| crystal | space group | case | theory | result |
|---|---|---|---|---|
| (100) zinc blende cadmium(II) telluride surface | F-43m | half a layer of Cd termination above Te | r2SCAN+rVV10 | surface energy 0.44 J/m² |
| Ti2SbBi | R-3m | - | SOGGA | density of states within about 0.2 eV of the Fermi level 0.828 states/eV per atom; mean Fermi velocity 2.509 10⁵ m/s |
| SrCaCo(PO4)2 | P-1 | at 600 K | r2SCAN+U | frequency below which heat is carried (50%) 52 cm-1; frequency below which heat is carried (90%) 217 cm-1 |
| CeGdS3 | Pnma | - | r2SCAN | volume 23.3 Å³ per atom |
| ZnMnSe2 | P3m1 | at 300 K | r2SCAN | median free path (heat carriers) 92 nm; median speed (heat carriers) 2.0 km/s; median lifetime (heat carriers) 46 ps |
| Cs3Cu2MnCl9 | P-3m1 | - | r2SCAN+U+rVV10 | magnetisation 0.096 T; spin polarisation at Fermi level 100 % |
| Ta2TeSe2 | P21/m | - | r2SCAN | calculated band gap 0.00 eV |
| Ti4PtS5Se5 | P3m1 | - | sX-LDA | density of states within about 0.4 eV of the Fermi level 0.164 states/eV per atom |
| Ni9O10 | P-1 | - | r2SCAN | magnetic moment 0.00 μB per atom |
| Ni8PtBe3Si4 | Pm-3m | - | r2SCAN | magnetic moment 0.00 μB per atom |
| cavoite (CaV3O7) | - | - | r2SCAN+U | calculated least direct gap 2.34 eV |
| BaHfAs2 | P63/mmc | - | r2SCAN+rVV10 | shear modulus 42.2 GPa; Young's modulus 106 GPa; Poisson ratio 0.25; density 7.43 g/cm³; hydrostatic bulk modulus 71.2 GPa; universal anisotropy index 0.33 |